Simulation summary

Calculations on GaAlB2P4 in Pm (-2.4% biaxial strain in the (100) plane) with DFT-HSE06 yield a calculated minimum direct band gap of 0.909 eV, a strain energy per atom of 16.85 meV per atom and a mean in-plane normal stress in the tension-positive convention of -7.343 GPa.
Calculations on tetragonal CdCu$_2$I$_4$ in P$\bar{4}$2m, tetragonal with rSCAN yield a calculated minimum direct band gap of 1.483 eV.
Calculations on La2S2BrI in Pmm2 with r2SCAN+D3(BJ) (remark: doubtful: it relaxed to a cell whose proportions differ from the given one's by over 8%) yield a calculated minimum direct band gap of 3.219 eV.
Calculations on Sc3Tl2InS6 in C2/m with r2SCAN+rVV10 yield a calculated minimum direct band gap of 1.473 eV.
With DFT-PBEsol, we obtain for rhombohedral Al$_3$As$_2$In$_4$P$_5$ in R3m, rhombohedral a calculated minimum direct band gap of 0.643 eV.
With DFT-HSE06, we obtain for hexagonal CuS$_7$Y$_3$Zr in P6$_3$mc, hexagonal a calculated minimum direct band gap of 2.645 eV.
With r2SCANh, we obtain for trigonal InO$_4$W in P$\bar{3}$m1, trigonal ((10$\bar{1}$0) plane strained biaxially by -3%, remaining dimensions unchanged) a calculated minimum direct band gap of 4.612 eV.
Calculations on tetragonal AgCaO$_4$Sb in I$\bar{4}$, tetragonal with B1WC yield a calculated minimum direct band gap of 2.636 eV.
With RS-DDH, we obtain for ScGaN2 in P2/m a calculated minimum direct band gap of 2.278 eV.
With DD-PBE0, we obtain for tetragonal STeZn$_2$ in P$\bar{4}$m2, tetragonal (uniaxially strained by +1.6% along [001]) a calculated minimum direct band gap of 1.730 eV.
Calculations on the (11$\bar{2}$0) face of rhombohedral Cd$_2$In$_2$O$_5$ in R3m, rhombohedral (5.3 Å thin film) with DFT (LDA) yield a calculated minimum direct band gap of 0.517 eV.
With DFT-HSE06, we obtain for trigonal Lu$_5$O$_9$Y in P3m1, trigonal (lattice fixed to that of La$_5$YO$_9$) a calculated minimum direct band gap of 4.277 eV.